DFT results

[r2SCAN] Ta₃Ti₃Sb₂ (R32, #155): unit cell volume (hexagonal axes) = 429.8 Å³, number of formula units Z = 3
[r2SCAN+SOC] CdCu₇ (Fm3̄m, #225): unit cell volume = 400.1 Å³, number of formula units Z = 4, volume per atom = 12.50 Å³
[vdW-DF3-opt1] ZrTe (zirconium monotelluride) (P4/nmm, #129): unit cell volume = 98.11 Å³, number of atoms in the cell = 4
[r2SCAN] InZnPS (R3m, #160): unit cell volume (hexagonal axes, 12 atoms) = 275.3 Å³, volume per atom = 22.94 Å³
[r2SCAN+SOC] In₂ZnCd₃ (P4/mmm, #123): unit cell volume = 131.1 Å³, number of formula units Z = 1
[r2SCAN+rVV10] MgSbO2F (P21/m): unit cell volume = 130.1 Å³, number of formula units Z = 2
[PET-OMAD-S (machine-learned potential)] V₂Ti₂Si₂C (Cm, #8): unit cell volume = 180.9 Å³, number of formula units Z = 2, volume per atom = 12.92 Å³
[r2SCAN] AlCu₂ (Fm3̄m, #225): unit cell volume (Z = 4) = 178.5 Å³
[PBE] L12 Pd₃La: unit cell volume (4 atoms) = 75.72 Å³
[r2SCAN+SOC] ZrSc₃ (I4/mmm, #139): unit cell volume (8 atoms) = 192.9 Å³
[SevenNet-0 (machine-learned potential)] 2H-gallium monophosphide: unit cell volume = 83.50 Å³, number of formula units Z = 2, volume per atom = 20.88 Å³
[r2SCAN] SnAlFe₂ (P3̄m1, #164): unit cell volume (Z = 20) = 1296 Å³
[r2SCAN+U] CoFrF₆ (P1̄, #2): unit cell volume = 136.4 Å³, number of formula units Z = 1
[PBE] Pb₂ZnCuO₆ (R3, #146): unit cell volume (hexagonal axes, 30 atoms) = 380.9 Å³
[GFN1-xTB (tight binding)] SiSn (P3m1, #156): unit cell volume = 164.0 Å³, number of formula units Z = 3
[SevenNet-0 (machine-learned potential)] CoSe (cobalt monoselenide) (P6₃/mmc, #194): unit cell volume (4 atoms) = 58.04 Å³
[vdW-DF2] NbAlSrBaO₆ (F4̄3m, #216): unit cell volume = 529.7 Å³, number of formula units Z = 4
[r2SCAN] Al₂Ga₂BP₅ (R3m, #160): unit cell volume (hexagonal axes, 30 atoms) = 561.3 Å³, volume per atom = 18.71 Å³
[AM05] Nb₃Te (Pm3̄n, #223): unit cell volume (8 atoms) = 144.2 Å³
[vdW-DF-cx] OsOBr2 (Immm): unit cell volume = 161.3 Å³, number of atoms in the cell = 8
[PET-OMat-S (machine-learned potential)] KAg2TlSe2 (P-3m1): unit cell volume = 167.9 Å³, number of atoms in the cell = 6
[r2SCAN] CuTi₂ (I4/mmm, #139): unit cell volume = 91.26 Å³, number of formula units Z = 2
[PBEsol] InCoFeMn (F4̄3m, #216): unit cell volume = 207.7 Å³, number of atoms in the cell = 16, volume per atom = 12.98 Å³
[r2SCAN] PdNi₉Cr₂ (P4/mmm, #123): unit cell volume = 135.8 Å³, number of atoms in the cell = 12
[r2SCAN+U+rVV10] Mo₂O₂BrCl₅ (P2₁, #4): unit cell volume = 472.6 Å³, number of formula units Z = 2
[CHGNet 0.3.0 (machine-learned potential)] Mn₂BiAsO₆ (R3, #146): unit cell volume (hexagonal axes, Z = 3) = 402.1 Å³
[r2SCAN] Al₄RhRu₃ (I4/mmm, #139): unit cell volume = 211.7 Å³, number of formula units Z = 2, volume per atom = 13.23 Å³
[PBE] ZnCdSeTe (P3m1, #156): unit cell volume = 235.9 Å³, number of formula units Z = 2
[AM05] Ir₃V₂ (I4/mmm, #139): unit cell volume = 138.5 Å³, number of atoms in the cell = 10
[BEEF-vdW] RbSb (P2₁2₁2₁, #19): unit cell volume (16 atoms) = 737.6 Å³, volume per atom = 46.10 Å³
[r2SCAN] Pd₃Ni₃S₈ (R3̄m, #166): unit cell volume (hexagonal axes, Z = 3) = 693.4 Å³
[PBEsol] SnZrBa₂O₆ (P4/mmm, #123): unit cell volume (10 atoms) = 144.3 Å³